{"compound": "Co₃Ni₂Pt", "space_group": "P-62m, No. 189", "system": "double counting: fixed, kelvin: 600", "method": "PBEsol+DMFT at 600 K with a fixed double counting, paramagnetic", "paramagnetic DMFT band gap [eV]": 0.0, "effective mass enhancement from dynamical mean-field theory": 2.5, "electronic specific heat coefficient γ per formula unit from dynamical mean-field theory [mJ/(mol K²)]": 135.2, "largest long-lived local moment along one axis in paramagnetic DMFT [μ_B]": 1.1, "max. local √⟨m_z²⟩ (DMFT) [μ_B]": 1.73}